Crystal  Space group  Method  Remark  Energy relative to the I-42m order [meV/atom]
Cu2CdHfSe4  P1  HSE06  doubtful: it includes the strain energy of another functional's geometry  81.00